First-principles data

Formula	Symmetry	Method	Elastic compliance sum S11 + S12 at 0 K [1/TPa]	Elastic compliance S13 at 0 K [1/TPa]	Elastic compliance S33 at 0 K [1/TPa]
Y3Al2	P42/mnm	r2SCAN	8.45	-3.23	12.6
tungstenite (WS2)	P63/mmc	r²SCAN+rVV10	3.24	-0.66	21.4
SrGe4O9	P321	r2SCAN	5.72	-1.76	5.94
CrSi2-type TaGe2	-	r2SCAN	2.95	-0.57	2.65
delafossite AgInO2	R-3m	r2SCAN	4.82	-1.28	3.85
La3NiInS7	P63	r2SCAN	12.2	-6.59	20.2
ordered inverse spinel Zn2SnO4	P4122	r2SCAN	5.07	-3.03	8.25